Computed values

compound & space group & case & theory & frequency below which heat is carried in 100 nm grains (50%) [cm-1] & frequency below which heat is carried in 100 nm grains (90%) [cm-1] \\
\hline
P$_{2}$TeO$_{7}$ & P$\bar{1}$, triclinic & at 300 K & r²SCAN+rVV10 & 64 & 279 \\